First-principles data

When a neutral vacancy on the platinum sublattice in intermetallic Mg24Pt16Zn9 (R3m, no. 160) is calculated with r²SCAN, the change of the net moment by a vacancy is 0.00 μB.
We ran r²SCAN on intermetallic Y3Mg7 (C2/m, no. 12) and found that its elastic constant (C44) is 19.7 GPa, its elastic constant (C55) is 32.3 GPa, its elastic constant (C66) is 38.2 GPa, its elastic constant (C15) is 19.0 GPa, its elastic constant (C25) is -8.1 GPa and its elastic constant (C35) is -10.8 GPa.